Calculated properties

| crystal | symmetry | system | method | formation energy with Fermi level in mid gap [eV] |
|---|---|---|---|---|
| HgCd2SeS2 | Cmc21, No. 36 | selenium antisite on the sulfur site, in the growth that favours it most | r2SCAN+rVV10 with HSE06 band edges | 0.03 |
| MgAs4 | P41212, No. 92 | phosphorus on the arsenic site, site 8b at 0.02 0.9 0.13, in the growth that favours it most | r2SCAN with HSE06 band edges | 0.12 |
| chalcopyrite CdGeAs2 | I-42d | Ge vacancy, in the growth that favours it most | r2SCAN+rVV10 with HSE06 band edges | 1.64 |
| Ag2O3 | Fdd2 | Ag vacancy, in equilibrium with the phases into which the crystal would decompose | r2SCAN with HSE06 band edges | 1.91 |
| PtS | P42/mmc | N on S's site, in the growth that favours it most | r2SCAN with HSE06 band edges | 3.18 |
| CdZn4Se4S | Imm2 | Sm on Cd's site, in the growth that favours it most | r2SCAN with HSE06 band edges | 0.88 |
| CsAgHfTe3 | P21/m, No. 11 | silver monovacancy, in the growth that favours it most | r2SCAN+rVV10 with HSE06 band edges | 0.17 |
| Sr6YAl(BO3)6 | R-3, No. 148 | nitrogen on the oxygen site, site 18f at 0.03 0.87 0.15, in the growth that favours it most | r2SCAN with HSE06 band edges | 1.91 |